Simulation summary

Calculations on Y2Ag2Al3 (space group C2/m) with HSE06 yield a cell volume (14 atoms) of 289.2 Å³. Calculations on C$_{8}$H$_{20}$AuF$_{6}$N$_{4}$P (space group C2/m) with SevenNet-l3i5+D3(BJ) (machine-learned potential) yield a cell volume of 748.3 Å³ and a number of atoms in the cell of 80. With WC, we obtain for InAs (space group P42/mnm) a cell volume of 237.9 Å³, a number of formula units Z of 4 and a volume per atom of 29.74 Å³. With optB88-vdW, we obtain for WMoS$_{4}$ (space group P$\bar{6}$m2) a cell volume of 110.4 Å³, a number of atoms in the cell of 6 and a volume per atom of 18.40 Å³.